## Y4C7 (P21/c), at 300 K
r²SCAN results
wavenumber below which vibrational modes carry 50% of the heat current: 71 cm-1
wavenumber below which vibrational modes carry 90% of the heat current: 170 cm-1

## double perovskite IrLuSr₂O₆, temperature: 300 K
r²SCAN results
wavenumber below which vibrational modes carry 50% of the heat current: 57 cm-1
wavenumber below which vibrational modes carry 90% of the heat current: 157 cm-1

## Bi2MgPdO6 (P21/c), at 300 K
r²SCAN results
wavenumber below which vibrational modes carry 50% of the heat current: 41 cm-1
wavenumber below which vibrational modes carry 90% of the heat current: 155 cm-1

## MgRbP (#129), temperature: 600 K
r²SCAN+rVV10 results
wavenumber below which vibrational modes carry 50% of the heat current: 50 cm-1
wavenumber below which vibrational modes carry 90% of the heat current: 224 cm-1

## Ga₂Te₃ (#9), temperature: 300 K
r²SCAN+rVV10 results
wavenumber below which vibrational modes carry 50% of the heat current: 31 cm-1
wavenumber below which vibrational modes carry 90% of the heat current: 67 cm-1

## Ba₃Sb₂P (#189), temperature: 300 K
r²SCAN+rVV10 results
wavenumber below which vibrational modes carry 50% of the heat current: 34 cm-1
wavenumber below which vibrational modes carry 90% of the heat current: 85 cm-1

## VO (#59), temperature: 300 K
r²SCAN+U results
wavenumber below which vibrational modes carry 50% of the heat current: 135 cm-1
wavenumber below which vibrational modes carry 90% of the heat current: 237 cm-1

## Gd3GaO6 (Cmc21), at 300 K
r²SCAN results
wavenumber below which vibrational modes carry 50% of the heat current: 51 cm-1
wavenumber below which vibrational modes carry 90% of the heat current: 135 cm-1

## Cu₂SrBaO₄ (#38), temperature: 300 K
r²SCAN results
wavenumber below which vibrational modes carry 50% of the heat current: 59 cm-1
wavenumber below which vibrational modes carry 90% of the heat current: 232 cm-1

## PtPd₂MgO₆ (#65), temperature: 300 K
r²SCAN results
wavenumber below which vibrational modes carry 50% of the heat current: 71 cm-1
wavenumber below which vibrational modes carry 90% of the heat current: 219 cm-1

## BaFe₂P₂O₈ (#1), temperature: 600 K
r²SCAN+U results
wavenumber below which vibrational modes carry 50% of the heat current: 67 cm-1
wavenumber below which vibrational modes carry 90% of the heat current: 346 cm-1

## VS₂O₈ (#12), temperature: 300 K
r²SCAN+U+rVV10 results
wavenumber below which vibrational modes carry 50% of the heat current: 71 cm-1
wavenumber below which vibrational modes carry 90% of the heat current: 340 cm-1